DFT results

According to DFT-LDA, rock-salt SrS [Fm-3m] has an orientationally averaged effective hole mass (harmonic average) of 0.486 mₑ. At the vdW-DF-cx level, TlRbS [P3m1, No. 156] shows a net spin moment of 0.00 μB per atom.